With r²SCAN, we obtain for Ag2AlInSr (Imm2, orthorhombic) a minimum silver–aluminum bond distance d_min of 2.55 Å, a minimum indium–aluminum bond distance d_min of 2.74 Å and a minimum strontium–silver bond distance d_min of 3.48 Å. With r2SCAN+rVV10, we obtain for a Ta(110)/Ti-terminated Ti5Si3(0001) stack a separation work of 3.73 J/m^2, an adhesion energy W_ad (capped at twice the metal's surface energy) of 3.73 J/m^2, a contact angle θ of 72 degrees and an interface distance d_int of 1.24 Å. Calculations on the (100) surface of IrPtSc2 (P4/mmm, tetragonal) (outermost layer half a plane of IrPt, subsurface 2 Sc) with r²SCAN yield a specific surface energy of 1.9 J/m^2. With r²SCAN, we obtain for InNiSr (Pnma, orthorhombic) an absorptive part of the interband relative permittivity at 0.5 eV of 62, an absorptive part of the interband relative permittivity at 0.75 eV of 37, an absorptive part of the interband relative permittivity at 1 eV of 31, an absorptive part of the interband relative permittivity at 1.25 eV of 27, an absorptive part of the interband relative permittivity at 1.5 eV of 20 and an absorptive part of the interband relative permittivity at 2 eV of 14. Calculations on ScRh2Al (Fm-3m) with r²SCAN yield a Fermi-level density of states of 0.12 per eV per atom. Calculations on AlIr3Si4Y2 (P-4m2, tetragonal) with r²SCAN yield an electron occupation of the 4d subshell per yttrium atom of 2.1, an Y 4d-band center vs. E_F (occupied states) of -2.84 eV, an electron occupation of the 5d subshell per iridium atom of 8.2, an Ir 5d-band center vs. E_F (occupied states) of -3.40 eV, an electron occupation of the 3p subshell per aluminum atom of 2.2 and an Al 3p-band center vs. E_F (occupied states) of -4.68 eV. Calculations on MgO6Sr2Te (C2/m, monoclinic) with r2SCAN with HSE06 band edges yield an n-type pinning energy below the conduction band minimum of 0.61 eV. With r2SCAN+U, we obtain for BaCo2O4 (Pmmn, orthorhombic) an a-axis hole effective mass of 2.8 m_e, a hole mass parallel to the c-axis of 3.5 m_e and a hole effective mass along b of 3.8 m_e. Calculations on AlCdSbSe (R3m, rhombohedral) with r2SCAN+rVV10 yield a calculated energy gap of 0.9 eV. Calculations on CuPd4Sn (C2/m, monoclinic) with r²SCAN yield a ⟨q_Bader⟩(Pd) of -0.27 e, a ⟨q_Bader⟩(Cu) of 0.25 e and a ⟨q_Bader⟩(Sn) of 0.85 e. Calculations on Nd2RhSi3 (P6/mmm, hexagonal) with r²SCAN yield an electron occupation of the 5d subshell per neodymium atom of 2.2, a Nd 5d-band center vs. E_F (occupied states) of -2.42 eV, an electron occupation of the 4d subshell per rhodium atom of 8.4, a Rh 4d-band center vs. E_F (occupied states) of -2.56 eV, an electron occupation of the 3p subshell per silicon atom of 2.9 and a Si 3p-band center vs. E_F (occupied states) of -3.15 eV. Calculations on a La-on-Sr substitution (La_Sr) in O4SrY2 (Pnma, orthorhombic) (Δμ at the growth limit of lowest defect ΔH_f) with r2SCAN with HSE06 band edges (remark: further charges may be stable) yield a defect formation energy at the valence band maximum (q = +1) of -4.08 eV and a defect formation energy at the valence band maximum (q = -1) of 6.08 eV.